First-principles data

compound & symmetry & system & method & frequency below which heat is carried (50%) [cm-1] & frequency below which heat is carried (90%) [cm-1] \\
\hline
KCuPO$_{4}$ (potassium copper phosphate) & #64 & 300 K & r²SCAN & 48 & 197 \\
AgAlGeSe$_{4}$ & #82 & 300 K & r2SCAN+rVV10 & 26 & 71 \\
Cs$_{2}$Se$_{3}$Sn & #12 & 300 K & r2SCAN+rVV10 & 23 & 63 \\
Bi$_{2}$CaCs$_{2}$Eu & #115 & 300 K & r2SCAN+rVV10 & 22 & 60 \\